rhombohedral Ag2CoMnCl6 (#146) by r2SCAN+U -> conduction-band effective mass 20.00 mₑ
monoclinic NaFe$_{2}$Mo$_{2}$O$_{8}$(OH)·H$_{2}$O (Cm, monoclinic) by r2SCAN+U -> conduction-band effective mass 5.40 mₑ
triclinic FeCuCl$_{3}$Br (P1, triclinic) by r²SCAN -> conduction-band effective mass 5.92 mₑ
orthorhombic AuFr$_{4}$Br$_{3}$ (Cmmm, orthorhombic) by r2SCAN+rVV10 -> conduction-band effective mass 0.61 mₑ
rhombohedral CO$_{2}$ (R-3c, rhombohedral), at 2 gigapascals by DFT-LDA -> conduction-band effective mass 0.74 mₑ
LiBa3Pu2O9 (Cm) by r²SCAN -> conduction-band effective mass 19.00 mₑ
Ca3HfSnO7 (I4mm) by mBJ -> conduction-band effective mass 0.58 mₑ
NaB(OH)4 (P212121) by r²SCAN -> conduction-band effective mass 0.54 mₑ
monoclinic Ti$_{6}$Sr$_{2}$O$_{13}$ (C2/m, monoclinic) by r2SCAN+U -> conduction-band effective mass 7.50 mₑ
3R delafossite CuYO$_{2}$, +3% biaxial strain parallel to (0001), zero out-of-plane strain by HSE -> conduction-band effective mass 0.71 mₑ
Fr2RbTaPo4 (I-42m) by r2SCAN+rVV10 -> conduction-band effective mass 0.89 mₑ
orthorhombic InLuLaF$_{7}$ (Amm2, orthorhombic) by r²SCAN -> conduction-band effective mass 1.08 mₑ